[r2SCAN] hexagonal YbFe6Ge6 (ytterbium iron germanide) (P6/mmm, #191): unit cell volume = 184.1 Å³, number of formula units Z = 1
[HISS] tetragonal Sc4AsSe4 (I4/m, #87): unit cell volume (18 atoms) = 400.4 Å³, volume per atom = 22.24 Å³
[PBEsol] Nd2Cu2Cd (Cmmm): unit cell volume (Z = 2) = 220.3 Å³
[PBE] hexagonal LaCl3: unit cell volume (Z = 2) = 218.5 Å³, volume per atom = 27.32 Å³